When hexagonal Ga<sub>3</sub>Ce<sub>3</sub>Ge<sub>2</sub>O<sub>10</sub>S<sub>3</sub> (#190) is calculated with LAK, the ΔH<sub>f</sub> is -2.42 eV per atom. When tetragonal Pd<sub>6</sub>CrSc (#123) is calculated with r2SCAN, the intraband plasma frequency is 3.26 eV, the √⟨v_F²⟩ is 2.69 ×10⁵ m/s, the λ × ρ<sub>0</sub> is 14.9 ×10⁻¹⁶ Ω m², the minimum plasma energy ħω_p is 3.10 eV, the highest plasma frequency ω<sub>p</sub> in any direction is 3.33 eV and the ρλ product along the best axis is 13.9 ×10⁻¹⁶ Ω m². When monoclinic C<sub>4</sub>H<sub>6</sub>Cl<sub>4</sub>Cu<sub>4</sub>N<sub>4</sub> (#14) is calculated with r2SCAN+rVV10, the ΔH<sub>f</sub> is -0.22 eV per atom. We ran r2SCAN on tetragonal Pt<sub>3</sub>NiMg<sub>4</sub> (#139) and found that its product of resistivity and electron mean free path along the least favourable axis is 18.2 ×10⁻¹⁶ Ω m². When cubic GaLa (#221) is calculated with r2SCAN, the real part of the dielectric function at 633 nm is -2.2 and the imaginary part of the dielectric function at 633 nm is 23. We ran r2SCAN on monoclinic In<sub>3</sub>Ta<sub>2</sub>Ti<sub>4</sub>N<sub>3</sub> (#15) and found that its electric field gradient V<sub>zz</sub> at Ta is 6.91 ×10²¹ V/m², its EFG asymmetry (Ta) is 0.05, its magnitude of the Ta quadrupole coupling constant is 530 MHz and its max. NQR freq. (Ta) is 114 MHz. We ran r2SCAN on tetragonal GaLa<sub>4</sub> (#114) and found that its net magnetization is 0.00 μ_B/atom. We ran r2SCAN on tetragonal AlGa<sub>3</sub>Pd<sub>4</sub>Sr<sub>2</sub> (#115) and found that its electric field gradient V<sub>zz</sub> at Sr is 0.81 ×10²¹ V/m², its EFG asymmetry (Sr) is 0.62, its magnitude of the Sr quadrupole coupling constant is 6.01 MHz, its max. NQR freq. (Sr) is 0.969 MHz, its electric field gradient V<sub>zz</sub> at Al is -0.24 ×10²¹ V/m² and its EFG asymmetry (Al) is 0.00. We ran r2SCAN on a neutral lithium interstitial in monoclinic RuMgLi<sub>2</sub>O<sub>4</sub> (#10) (32-atom cell) and found that its largest host-atom relaxation distance is 1.598 angstrom. We ran r2SCAN+U on CaCdMnF6 (P42nm) and found that its ΔH<sub>f</sub> is -3.19 eV per atom. When a ScAlN<sub>2</sub>(010) (Pmc2<sub>1</sub>) [wurtzite (10-10)]/Si(100) (Fd-3m) stack, lattice match 4 is calculated with r2SCAN+rVV10, the minimum distance across the interface d<sub>min</sub> is 1.79 angstrom and the dipole potential step across the interface is -2.96 eV. When an In(001) (I4/mmm)/Sr<sub>3</sub>SnO(100) (Pm-3m) stack is calculated with r2SCAN+rVV10, the W<sub>sep</sub> is 1.25 J/m^2, the minimum distance across the interface d<sub>min</sub> is 3.19 angstrom and the Φ(In) − Φ(Sr<sub>3</sub>SnO) is 0.97 eV. We ran r2SCAN+rVV10 on FrIn₃I₈ (francium indium iodide) (P3̄m1, #164) and found that its mean atomic volume is 57.4 A^3/atom. When tetragonal ZnNi<sub>9</sub>Sb<sub>2</sub> (#123) is calculated with vdW-DF2, the ΔH<sub>f</sub> is 0.05 eV per atom. We ran r2SCAN on rhombohedral thallium bismuth disulfide (#166) (at 2 GPa) and found that its lowest Γ-point phonon frequency excluding acoustic modes (imaginary reported as negative) is 44.40 cm-1. We ran r2SCAN+rVV10 shifted to the HSE06 gap on monoclinic TlBr<sub>4</sub> (#12) and found that its calculated absorption threshold measured from the band-gap energy is 0.11 eV, its threshold energy for direct absorption of 10 per micrometer is 2.53 eV, its direct contribution to the absorption coefficient at 589 nm is 0.00 per μm and its ideal solar cell efficiency for a 0.5 μm thick absorber with direct absorption only is 12.6 %. When Sn8Si4TeSe5S10 (P1) is calculated with r2SCAN, the elastic shear modulus is 9 GPa and the Young's modulus is 23 GPa. We ran r2SCAN+rVV10 on monoclinic C<sub>2</sub>H<sub>2</sub>N<sub>6</sub> (#14) and found that its band-gap shift per unit pressure is -139 meV/GPa, its calculated dE_g/d ln V is 2.82 eV, its calculated change in the smallest direct energy gap per unit volumetric strain is 1.71 eV and its bulk modulus of elasticity is 20.4 GPa. When triclinic RuNi<sub>2</sub>Se<sub>4</sub> (#2) is calculated with r2SCAN, the elastic stiffness C24 is 21.4 GPa, the elastic stiffness C25 is -5.4 GPa, the elastic stiffness C26 is 3.4 GPa, the elastic stiffness C34 is -10.2 GPa, the elastic stiffness C35 is -16.1 GPa and the elastic stiffness C36 is -1.5 GPa. When an indium–phosphorus divacancy in zincblende indium(III) phosphide (#216) is calculated with r2SCAN (remark: v_In–v_P(+2) can rearrange into a lower defect; at or just beyond a band edge in HSE06), the charge-state transition level (2+/1+) referenced to the VBM is -0.15 eV. We ran HSE06 on GeAsSe glass (atomic ratio Ge:As:Se = 9:48:43) (remark: a learned potential made the glass) and found that its calculated bandgap without tail states is 2.104 eV. When Mn4FeRu3Ni4In4 (P-43m) is calculated with MACE-MPA-0 (machine-learned potential), the bulk elastic modulus is 138 GPa. We ran r2SCAN+rVV10 shifted to the HSE06 gap on monoclinic C<sub>7</sub>H<sub>5</sub>ClO<sub>3</sub> (#14) and found that its n<sub>∞</sub> is 1.83, its high-frequency relative permittivity is 3.33, its RI at 589 nm is 1.89, its optical anisotropy Δn in the long-wavelength limit is 0.400, its 589 nm birefringence is 0.461 and its Abbe value is 16. We ran BEEF-vdW on monoclinic Zr<sub>3</sub>HfSb<sub>2</sub>P<sub>2</sub> (#8) and found that its calculated bandgap is 0.00 eV.